First-principles data

Within r²SCAN, Ag2CuHF6 in Pmn21 is found to have an Ag atomic magnetic moment μ(Ag) of -0.28 Bohr magnetons and a Cu atomic magnetic moment μ(Cu) of 0.66 Bohr magnetons. Within r²SCAN, MoNi4Ru in C2/m is found to have a Mo atomic magnetic moment μ(Mo) of -0.04 Bohr magnetons and a Ru atomic magnetic moment μ(Ru) of 0.37 Bohr magnetons. Within r²SCAN, Ir5Ni in Cmmm, no. 65 is found to have a Ni atomic magnetic moment μ(Ni) of 0.68 Bohr magnetons. AuNi4 in I4/m, no. 87 was studied in r²SCAN, where its Ni atomic magnetic moment μ(Ni) equals 0.78 Bohr magnetons and its Au atomic magnetic moment μ(Au) equals 0.05 Bohr magnetons. Within r²SCAN+rVV10, AmBa3MnS6 in R-3c, no. 167 is found to have a Mn atomic magnetic moment μ(Mn) of 3.81 Bohr magnetons, an Am atomic magnetic moment μ(Am) of 5.86 Bohr magnetons and a S atomic magnetic moment μ(S) of -0.06 Bohr magnetons. GdPuSe2 in R-3m, no. 166 was studied in r²SCAN+rVV10, where its Gd atomic magnetic moment μ(Gd) equals 7.03 Bohr magnetons and its Pu atomic magnetic moment μ(Pu) equals -5.15 Bohr magnetons. CrF6NaV in P-31c, no. 163 was studied in r²SCAN+U, where its Cr atomic magnetic moment μ(Cr) equals 2.44 Bohr magnetons and its V atomic magnetic moment μ(V) equals 2.27 Bohr magnetons. Within r²SCAN+rVV10, LiPaBr4 in C2/m is found to have a Pa atomic magnetic moment μ(Pa) of 1.46 Bohr magnetons. TaNi5Pt6 in Cmmm was studied in r²SCAN, where its Ta atomic magnetic moment μ(Ta) equals -0.10 Bohr magnetons. Within r²SCAN, Fe6Ga2Ni in Immm, no. 71 is found to have a Ni atomic magnetic moment μ(Ni) of 0.91 Bohr magnetons and a Ga atomic magnetic moment μ(Ga) of -0.10 Bohr magnetons. CCoMn in P21/c, no. 14 was studied in r²SCAN, where its Mn atomic magnetic moment μ(Mn) equals 2.52 Bohr magnetons, its Co atomic magnetic moment μ(Co) equals 0.95 Bohr magnetons and its C atomic magnetic moment μ(C) equals -0.17 Bohr magnetons. Am2BaFeS5 in I4/mcm, no. 140 was studied in r²SCAN, where its Fe atomic magnetic moment μ(Fe) equals -3.44 Bohr magnetons and its Am atomic magnetic moment μ(Am) equals 6.02 Bohr magnetons. C9H10EuNO12 in P-1, no. 2 was studied in r²SCAN+rVV10, where its Eu atomic magnetic moment μ(Eu) equals 5.98 Bohr magnetons. Within r²SCAN, Pd2Pt2Rh in R-3m, no. 166 is found to have a Rh atomic magnetic moment μ(Rh) of 1.18 Bohr magnetons, a Pd atomic magnetic moment μ(Pd) of 0.34 Bohr magnetons and a Pt atomic magnetic moment μ(Pt) of 0.43 Bohr magnetons. Co9V2W in R3m, no. 160 was studied in r²SCAN, where its W atomic magnetic moment μ(W) equals -0.32 Bohr magnetons. Within r²SCAN, Fe2TiV in Fm-3m, no. 225 is found to have a Ti atomic magnetic moment μ(Ti) of -0.81 Bohr magnetons, a V atomic magnetic moment μ(V) of -1.55 Bohr magnetons and a Fe atomic magnetic moment μ(Fe) of 2.23 Bohr magnetons. Ag2Ca8Ga in Cm, no. 8 was studied in r²SCAN, where its Ga atomic magnetic moment μ(Ga) equals 0.09 Bohr magnetons. AgF2MnSe in P4/mmm, no. 123 was studied in r²SCAN, where its Mn atomic magnetic moment μ(Mn) equals 3.69 Bohr magnetons, its Se atomic magnetic moment μ(Se) equals -0.06 Bohr magnetons and its F atomic magnetic moment μ(F) equals 0.06 Bohr magnetons. AgCu2PdCl6 in R-3 was studied in r²SCAN+rVV10, where its Cu atomic magnetic moment μ(Cu) equals -0.05 Bohr magnetons, its Pd atomic magnetic moment μ(Pd) equals 0.75 Bohr magnetons and its Cl atomic magnetic moment μ(Cl) equals 0.04 Bohr magnetons. Ca3Na2PaSe6 in C2/m, no. 12 was studied in r²SCAN+rVV10, where its Pa atomic magnetic moment μ(Pa) equals 0.98 Bohr magnetons. Within r²SCAN+rVV10, Rb2LiGdI6 in Fm-3m is found to have a Gd atomic magnetic moment μ(Gd) of 7.00 Bohr magnetons. Cl6Cs2Cu2Na in C2/m, no. 12 was studied in r²SCAN+U+rVV10, where its Cu atomic magnetic moment μ(Cu) equals 0.30 Bohr magnetons. FeO24P6Ti4 in C2, no. 5 was studied in r²SCAN+U, where its Fe atomic magnetic moment μ(Fe) equals 3.55 Bohr magnetons. Cr2PuS6Tl3 in C2/m, no. 12 was studied in r²SCAN, where its Cr atomic magnetic moment μ(Cr) equals 2.85 Bohr magnetons and its Pu atomic magnetic moment μ(Pu) equals 4.65 Bohr magnetons.